Formula, Symmetry, System, Method, Remark, Result
MoVF₆, R3̄, +1.5% uniaxial strain along [11-20], MACE-MPA-0 (machine-learned potential), -, lowest zone-centre optic mode frequency (negative when imaginary) 108.1 cm^-1
WVO4, Pbcn, "(010) surface, 5.5 Å film", WC, not the ground state, largest on-site spin moment 2.454 μ_B
InZn₂AgS₄, I4̄2m, at 300 K, DFT-r2SCAN, -, third-order force as a percentage of the second-order force for classical thermal displacements 22; four-phonon share of heat-carrying phonon scattering in per cent 29; percent of lattice heat conduction due to interband phonon tunneling 3
β-gallium monoselenide, P6₃/mmc, -, HSE06+D3(BJ), -, lowest zone-centre optic mode frequency (negative when imaginary) 23.66 cm^-1
Pb on CdSe(0001), -, -, DFT-r2SCAN, -, interfacial energy σ 0.121 J m-2
PdCoBi₂O₆, P2₁/c, -, r2SCAN+U and HSE06, -, frequency of the highest polar LO mode 601 cm^-1
C-type scandium(III) oxide, -, "Hᵢ, in the growth that favours it most", r2SCAN with HSE06 band edges, -, formation energy (EF = Eg/2) 0.99 eV
YScNi2Ga2, P-3m1, -, DFT-r2SCAN, -, G 43.6 GPa; Young's modulus E 115 GPa; ν 0.32; ρ_calc 6.35 g/cm³; bulk modulus under hydrostatic loading 100 GPa; universal elastic anisotropy (AU) 0.28
indium gallium zinc oxide, P2/m, "Sn_Ga-Hᵢ pair, an ordered alloy", DFT-r2SCAN, -, association energy (positive if bound) for Sn_Ga⁺¹ + Hᵢ⁺¹ → (Sn_Ga–Hᵢ)⁺² -0.46 eV
In₂PdMg, Cmcm, -, DFT-r2SCAN, -, hyperbolic spectral bandwidth Δ(ħω) 0.00 eV; mean imaginary dielectric constant ε₂ due to interband transitions at wavelengths of 800 to 2500 nm 34
Sc3Zr2Ag, P4/mmm, -, DFT-r2SCAN, -, main component Vzz of the EFG tensor at Zr 0.78 ×10²¹ V/m²; EFG asymmetry parameter η at the Zr site 0.00; absolute value of the nuclear quadrupole coupling constant of zirconium 3.33 MHz; highest pure quadrupole resonance frequency of zirconium 1.00 MHz; main component Vzz of the EFG tensor at Ag -4.72 ×10²¹ V/m²; EFG asymmetry parameter η at the Ag site 0.00
Cu2InGaSe4, I-4, -, r2SCAN + SOC, "The undoped crystal's own electrons and holes change the coefficient by 10 μV/K or more up to 10¹⁹ per cm³ at 600 K and up to 10²⁰ at 900 K, and the second set's often at heavier doping and lower temperature too. Those values, of which some even have their sign reversed, hang on the gap, and on giving electrons and holes the same relaxation time. r2SCAN usually makes a gap too narrow. HSE06 gives these bands a gap of 1.03 eV", thermoelectric power of the undoped crystal parallel to the a axis at room temperature -388 μV K⁻¹; thermoelectric power of the undoped crystal parallel to the a axis at 600 K -186 μV K⁻¹; thermoelectric power of the undoped crystal parallel to the a axis at 900 K -127 μV K⁻¹; intrinsic Seebeck coefficient along the c axis at room temperature -370 μV K⁻¹; intrinsic Seebeck coefficient along the c axis at 600 K -174 μV K⁻¹; intrinsic Seebeck coefficient along the c axis at 900 K -114 μV K⁻¹